Computed values

Formula; Space group; Theory; Remark; Result
MgCoSn2; Cmcm; r²SCAN; metallic, and in good metals electrons carry most of the heat; "bulk-to-shear modulus ratio 2.08; longitudinal wave velocity 4.55 km/s; S-wave velocity VS 2.46 km/s; average speed of sound 2.75 km/s; Debye temperature (ΘD) 306 K; κ_min 0.74 W/mK"
SmCuS2; P21/c; r²SCAN; -; second-order elastic constant C46 -4.8 GPa
U(BH4)4; Cmcm; r2SCAN+rVV10; -; V/N 8.5 Å^3/atom
Zn6VO4(PO4)3; P1; HSE06; -; theoretical bandgap energy 5.19 eV